Computed values

Compound, Space group, Functional, Result
Ga2InZn3Ru8Ti2, "I4/mmm, #139", PET-OMat-S (machine-learned potential), volume per atom 14.4 A^3/atom
ZrNpLiSe4, "Imma, #74", r²SCAN+rVV10, μ_0M_s 0.25 T; spin polarisation at the Fermi level 77 %